TM predicts that UFe2P2 (I4/mmm) has a spin polarization ratio near the Fermi energy of 24.90 % and a largest local spin magnetic moment μ_spin of 1.074 Bohr magnetons.